{"formula": "Mg2Ni3As", "sg": "R-3m", "case": "neutral vacancy on the Ni sublattice, supercell size: 24 atoms", "xc": "AM05", "electronic DOS in a window of about ±0.4 eV centered on the Fermi energy [states/eV per atom]": 0.507}
{"formula": "ScTaAl4", "sg": "F-43m", "case": "neutral Sc vacancy, 24-atom cell", "xc": "DFT-LDA", "electronic DOS in a window of about ±0.4 eV centered on the Fermi energy [states/eV per atom]": 0.443}
{"formula": "In2B4P3Sb3", "sg": "P3m1", "xc": "LAK", "electronic DOS in a window of about ±0.4 eV centered on the Fermi energy [states/eV per atom]": 0.162}
{"formula": "MgZr6Sn", "sg": "P-6m2", "xc": "DFT (PBEsol)", "electronic DOS in a window of about ±0.4 eV centered on the Fermi energy [states/eV per atom]": 0.901, "isotropic shear modulus μ (Hill approximation) [GPa]": 44.82, "VRH-averaged elastic modulus E [GPa]": 116.8, "stiffness matrix element C11 [GPa]": 158.8, "stiffness matrix element C12 [GPa]": 73.93, "stiffness matrix element C13 [GPa]": 59.79}
{"formula": "ordered RuSi0.5Ge0.5", "sg": "P-3m1", "xc": "WC", "electronic DOS in a window of about ±0.4 eV centered on the Fermi energy [states/eV per atom]": 0.234}
{"formula": "La3NPBi", "sg": "P21/m", "xc": "r2SCAN meta-GGA", "electronic DOS in a window of about ±0.4 eV centered on the Fermi energy [states/eV per atom]": 0.102}
{"formula": "BaRhPt2Ga4", "sg": "R-3m", "case": "Rh-site Pd, on 1 of 4 sublattice sites", "xc": "BEEF-vdW", "electronic DOS in a window of about ±0.4 eV centered on the Fermi energy [states/eV per atom]": 0.425}
{"formula": "Au3SnSb2", "sg": "I4/mmm", "case": "neutral vacancy on the Au sublattice (next to 5 Sb and 1 Sn), supercell size: 30 atoms", "xc": "r2SCAN meta-GGA", "electronic DOS in a window of about ±0.4 eV centered on the Fermi energy [states/eV per atom]": 0.390}
{"formula": "ZrIn2Al", "sg": "I4/mmm", "case": "Al-site Ga, on 1 of 9 sublattice sites", "xc": "HSE06 hybrid DFT", "electronic DOS in a window of about ±0.4 eV centered on the Fermi energy [states/eV per atom]": 0.269}
{"formula": "Y2RuIn3", "sg": "P63/mmc", "xc": "DFT (PBEsol)", "electronic DOS in a window of about ±0.4 eV centered on the Fermi energy [states/eV per atom]": 0.581}
{"formula": "TiPtGe", "sg": "P4/nmm", "xc": "r2SCAN meta-GGA", "electronic DOS in a window of about ±0.4 eV centered on the Fermi energy [states/eV per atom]": 0.320, "total-energy difference E − E(ordered F-43m) [meV per atom]": 366.4}
{"formula": "Ag17Cu3", "sg": "P1", "case": "Ag-site Li (site 13 of 17), on 1 of 34 sublattice sites", "xc": "DFT-LDA", "remark": "doubtful", "electronic DOS in a window of about ±0.4 eV centered on the Fermi energy [states/eV per atom]": 0.247}
{"formula": "TiMo2Si3C6", "sg": "P3m1", "xc": "DFT-LDA", "remark": "doubtful: the average over energy may be far from the value at the Fermi level itself, and can even change the other way", "electronic DOS in a window of about ±0.4 eV centered on the Fermi energy [states/eV per atom]": 0.408}
{"formula": "HfWSi", "sg": "Pnma", "case": "W-site Mo, 25% Mo substitution", "xc": "HSE06 hybrid DFT", "electronic DOS in a window of about ±0.4 eV centered on the Fermi energy [states/eV per atom]": 0.319}
{"formula": "Pd2CuAl", "sg": "I4/mmm", "case": "Pd-site Fe, 10% Fe substitution", "xc": "HISS", "electronic DOS in a window of about ±0.4 eV centered on the Fermi energy [states/eV per atom]": 0.237, "near-E_F spin polarization [%]": -16.49, "net spin magnetisation per cell [μ_B]": 2.479, "largest local magnetic moment (spin contribution) [μ_B]": 2.890}
{"formula": "Zr4NbCN4", "sg": "R3m", "case": "neutral Zr vacancy (site 4 of 4), 30-atom cell", "xc": "r2SCAN+D3(BJ)", "electronic DOS in a window of about ±0.4 eV centered on the Fermi energy [states/eV per atom]": 0.253}
{"formula": "IrNi2InB", "sg": "P2/m", "case": "B-site P, on 1 of 6 sublattice sites", "xc": "r2SCAN meta-GGA", "electronic DOS in a window of about ±0.4 eV centered on the Fermi energy [states/eV per atom]": 0.443}
{"formula": "D022 NbAl3", "sg": "I4/mmm", "xc": "r2SCAN+SOC", "electronic DOS in a window of about ±0.4 eV centered on the Fermi energy [states/eV per atom]": 0.162}
{"formula": "K2NiF4-type Sr2RuO4", "case": "O-site N (next to 1 Ru), on 1 of 20 sublattice sites", "xc": "HSE06 hybrid DFT", "electronic DOS in a window of about ±0.4 eV centered on the Fermi energy [states/eV per atom]": 0.152}
{"formula": "Ti2WAl2Ga", "sg": "C2/m", "xc": "rMS-RPBEl", "electronic DOS in a window of about ±0.4 eV centered on the Fermi energy [states/eV per atom]": 0.663}
{"formula": "Sc4PAsBi2", "sg": "P2/m", "case": "neutral vacancy on the Bi sublattice (site 2 of 2), supercell size: 32 atoms", "xc": "vdW-DF3-opt1", "electronic DOS in a window of about ±0.4 eV centered on the Fermi energy [states/eV per atom]": 0.420}
{"formula": "SrPdSiGe2", "sg": "Fmm2", "xc": "WC", "electronic DOS in a window of about ±0.4 eV centered on the Fermi energy [states/eV per atom]": 0.340}
{"formula": "PtPd9Au2", "sg": "P4/mmm", "xc": "r2SCAN meta-GGA", "electronic DOS in a window of about ±0.4 eV centered on the Fermi energy [states/eV per atom]": 1.440}
{"formula": "HfTiN2", "sg": "P63/mmc", "case": "neutral N interstitial, 32-atom cell", "xc": "MS-PBEl", "electronic DOS in a window of about ±0.4 eV centered on the Fermi energy [states/eV per atom]": 0.166}
{"formula": "MgMoSe4", "sg": "P2/c", "xc": "r2SCAN meta-GGA", "electronic DOS in a window of about ±0.4 eV centered on the Fermi energy [states/eV per atom]": 0.360}
{"formula": "RuIr2Co", "sg": "I-4m2", "case": "neutral vacancy on the Ir sublattice (site 1 of 2), supercell size: 32 atoms", "xc": "r2SCAN meta-GGA", "electronic DOS in a window of about ±0.4 eV centered on the Fermi energy [states/eV per atom]": 0.996, "near-E_F spin polarization [%]": -5.72, "net spin magnetisation per cell [μ_B]": 21.11, "largest local magnetic moment (spin contribution) [μ_B]": 2.052}
{"formula": "CoPt4Ni4", "sg": "I4/mmm", "xc": "LDA (VWN)", "electronic DOS in a window of about ±0.4 eV centered on the Fermi energy [states/eV per atom]": 1.518, "near-E_F spin polarization [%]": -45.16, "largest local magnetic moment (spin contribution) [μ_B]": 1.746}
{"formula": "NbTa2", "sg": "Fd-3m", "xc": "r2SCAN meta-GGA", "electronic DOS in a window of about ±0.4 eV centered on the Fermi energy [states/eV per atom]": 1.144, "highest zone-center phonon frequency of the computed cell [cm⁻¹]": 267.6}
{"formula": "Ba2AgCu3As4", "sg": "P-4m2", "case": "neutral vacancy on the As sublattice (site 1 of 3), supercell size: 30 atoms", "xc": "r2SCAN meta-GGA", "electronic DOS in a window of about ±0.4 eV centered on the Fermi energy [states/eV per atom]": 0.357}
{"formula": "W3Mo3Ni2", "sg": "P4mm", "case": "neutral W vacancy (next to 4 Mo, 4 Ni and 4 W), 32-atom cell", "xc": "DFT (PBEsol)", "electronic DOS in a window of about ±0.4 eV centered on the Fermi energy [states/eV per atom]": 0.901}
{"formula": "MAX-phase Ti2GaC", "case": "Ga-site Li, on 1 of 8 sublattice sites", "xc": "MS-PBEl", "electronic DOS in a window of about ±0.4 eV centered on the Fermi energy [states/eV per atom]": 0.469}
{"formula": "NbSiC2", "sg": "P3m1", "xc": "DFT (PBEsol)", "electronic DOS in a window of about ±0.4 eV centered on the Fermi energy [states/eV per atom]": 0.396}